Computed values

Formula; Symmetry; Theory; Remark; Result
BaCaZn2In2; P-3m1; AM05; -; "unit cell volume 159.5 Å³; number of formula units Z 1"
PdPtGe2; Pmn21; PBEsol; -; unit cell volume (Z = 2) 128.1 Å³
ordered Sc2Te2.5Se0.5; C2; HSE06; -; "unit cell volume (20 atoms) 585.6 Å³; volume per atom 29.28 Å³"
B3P2N; Cmc21; GFN1-xTB (tight binding); -; unit cell volume (Z = 4) 231.6 Å³
V3W2Re2Os2Al; I4/mmm; r2SCAN; -; unit cell volume (Z = 4) 566.8 Å³
CoNiMn2; P4/mmm; r2SCAN; -; "unit cell volume 47.86 Å³; number of atoms in the cell 4"
FeCoAs2; P21/m; r2SCAN; -; "unit cell volume 107.8 Å³; number of formula units Z 2"
ordered HfS0.75Se0.5Te0.75; P3m1; SCAN+rVV10; -; "unit cell volume (12 atoms) 308.9 Å³; volume per atom 25.75 Å³"
HfTiBr8; P2; PBE+D3(BJ); -; "unit cell volume 307.6 Å³; number of formula units Z 1"
ZnSiN2; P3m1; PBEsol; -; "unit cell volume 41.80 Å³; number of formula units Z 1"
MnSF; P3m1; rVV10; not the ground state; "unit cell volume 49.06 Å³; number of formula units Z 1"
TaMoO; C2; r2SCAN; -; "unit cell volume 2287 Å³; number of formula units Z 52; volume per atom 14.66 Å³"